Simulation summary

Hf4AuSiC2 (space group Amm2) by r²SCAN+D3(BJ)-ATM → unit-cell volume 253.0 Å³, number of formula units Z 2
Bi4Te3 (space group C2/m) by GFN1-xTB (tight binding) → cell volume 439.1 Å³, number of atoms in the cell 14
Pd4Al3Si (space group R3) by PET-MAD-S 1.6 (machine-learned potential) → unit cell volume (hexagonal axes) 341.6 Å³, number of formula units Z 3
Ti3GaO (space group Pm-3m) by r²SCAN+rVV10 → conventional cell volume 68.35 Å³, number of formula units Z 1, volume per atom 13.67 Å³
Y2Sc5Zr (space group Pbam) by r²SCAN → cell volume V (Z = 2) 426.7 Å³, volume per atom 26.67 Å³
Co6PtPd (space group Fm-3m) by PET-OMat-S (machine-learned potential) → volume of the conventional unit cell (Z = 4) 389.0 Å³
PbHgSe2 (space group P4/mmm) by BEEF-vdW → volume of the conventional unit cell 231.0 Å³, number of formula units Z 2, volume per atom 28.88 Å³
gamma′-TaCo3 by HSE → unit cell volume (4 atoms) 46.18 Å³
LiAuAs2I8 (space group C2) by r²SCAN → cell volume V (24 atoms) 912.2 Å³
AuIn4 (space group C2/m) by SevenNet-0 (machine-learned potential) → unit cell volume (10 atoms) 258.5 Å³
TaWMo2 (space group Fm-3m) by PET-MAD-S 1.6 (machine-learned potential) → unit cell volume (Z = 4) 260.6 Å³
CaSbTe3 (space group R-3) by r²SCAN+D3(BJ) → volume of the conventional unit cell (hexagonal axes) 1093 Å³, number of formula units Z 6
TaNb2V3N6 (space group P-6) by GGA-PBEsol → unit cell volume (Z = 1) 123.7 Å³
Ta4CP2N (space group P-3m1) by vdW-DF3-opt2 → volume of the unit cell (Z = 1) 106.8 Å³
Sr3RuFe2O9 (space group P4/mmm) by GGA-PBEsol (remark: doubtful) → unit-cell volume (15 atoms) 169.9 Å³
CaTlInBrCl3 (space group Cm) by r²SCAN → unit cell volume 455.4 Å³, number of atoms in the cell 14
RbBF4 (space group I41/amd) by r²SCAN → cell volume 355.7 Å³, number of formula units Z 4
La3Pd2Cu3 (space group Cmcm) by r²SCAN+rVV10 → unit cell volume 710.1 Å³, number of formula units Z 4
Y2FeGa6 (space group Fm-3m) by GGA-PBEsol → unit cell volume 627.8 Å³, number of atoms in the cell 36
ScC (space group Immm) by GGA-PBEsol → volume of the unit cell (Z = 10) 249.8 Å³
LiAgPdBr6 (space group P-31c) by r²SCAN+rVV10 → cell volume V (Z = 2) 449.1 Å³, volume per atom 24.95 Å³
Ti5MoFe6 (space group Immm) by GGA-PBEsol → unit cell volume 299.4 Å³, number of atoms in the cell 24
Ga2GeP2 (space group Imm2) by r²SCAN → cell volume V 415.2 Å³, number of atoms in the cell 20
CdSc2Se4 (space group P-42m) by MACE-MPA-0 (machine-learned potential) → unit cell volume (Z = 1) 214.9 Å³